DFT results

At the DFT-PBEsol level, Ca2ZnNSb (P21/m, no. 11) shows a conventional cell volume of 213.1 Å³ and a number of formula units Z of 2.